Computed values

When triclinic Na<sub>5</sub>Ge<sub>2</sub>Se<sub>5</sub> (space group P-1, no. 2) is calculated with the Bethe-Salpeter equation (on r2SCAN's bands), the binding energy of the lowest singlet exciton by the Bethe-Salpeter equation is 0.296 eV, the height of the first bright exciton above the lowest singlet is 39 meV, the separation of the lowest singlet from the first that isn't dark is 19 meV, the total oscillator strength of the first bright exciton is 0.45 per nm³, the best-polarised oscillator strength of the first bright exciton is 1.4 per nm³ and the height of the lowest singlet exciton above the lowest triplet is 169.9 meV.

When neutral V<sub>Ag</sub> (site 2 of 4) in tetragonal BiIn<sub>2</sub>Ag<sub>9</sub> (space group P4/mmm, no. 123) (supercell of 24 atoms) is calculated with r2SCAN+D4, the density of states within about 0.4 eV of the Fermi level is 0.292 states/eV per atom.

We ran r2SCAN+U on monoclinic Ni<sub>3</sub>Pb<sub>2</sub>O<sub>8</sub> (space group C2/m, no. 12) and found that its formation energy is -0.9 eV/atom.

We ran r2SCAN+rVV10 on the (110) surface of Sc4RuCl6 (space group Pbam) and found that its surface ionization energy is 4.2 eV.